Simulation summary

When Pm6IrO12 in R-3 is calculated with r2SCAN meta-GGA, the enthalpy of formation is -3.12 eV atom⁻¹.
When C₁₄H₁₃BrCl₂N₂O₂PtS in P1̄ is calculated with r2SCAN+rVV10, the N 2p PDOS per atom integrated over occupied states is 3.6, the occupied N 2p band center relative to the valence band maximum is -5.17 eV, the H 1s PDOS per atom integrated over occupied states is 0.6, the occupied H 1s band center relative to the valence band maximum is -5.94 eV, the Pt 5d PDOS per atom integrated over occupied states is 8.6 and the occupied Pt 5d band center relative to the valence band maximum is -2.00 eV.
We ran r2SCAN meta-GGA on BaAu₂O₄ in I4₁/a and found that its lowest optical phonon frequency at Γ (imaginary shown as negative) is 87.78 cm^-1, its lattice thermal conductivity at 300 K, averaged over x, y and z is 11.06 W/(m·K), its phonon thermal conductivity perpendicular to the c-axis at 300 K is 10.37 W/(m·K), its phonon thermal conductivity along the c-axis at 300 K is 12.45 W/(m·K) and its isotopically pure lattice thermal conductivity κ_pure at 300 K, averaged over x, y and z is 11.10 W/(m·K).
We ran DD-RSH-CAM on Ga_Si in sodium monosilicide (NaSi) in C2/c (at (0.06, 0.2, 0.69), Wyckoff 8f) and found that its (+/0) donor level above the valence band is 0.44 eV, its (+/0) donor level below the conduction band is 1.40 eV, its (0/-) acceptor level above the valence band is 0.80 eV and its (0/-) acceptor level below the conduction band is 1.04 eV.